compound, space group, system, theory, remark, highest Γ-point phonon frequency [cm^-1]
HfZrIn, No. 129, "under biaxial strain of -3.6% in the (110) plane, other dimensions fixed", PET-OMat-S (machine-learned potential), without LO-TO splitting, 213
ZnIn4N4S, No. 160, -, DFT-PBEsol, without LO-TO splitting, 587
PbCdSn2Se4, No. 10, ε_biax = +1.6% in the (001) plane, DFT-r2SCAN, without LO-TO splitting, 151
FrAg4Br5, No. 71, -, DFT-PBEsol, without LO-TO splitting, 147
PbTa2O6, No. 12, -, DFT-r2SCAN, without LO-TO splitting, 838
TaCuAgAl, No. 216, -, MACE-MPA-0 (machine-learned potential), without LO-TO splitting, 253
Ag2O3, No. 43, ε_biax = -2% in the (100) plane, DFT-r2SCAN, without LO-TO splitting, 599
Cu3Ga, No. 225, -, DFT-r2SCAN, doubtful; without LO-TO splitting, 218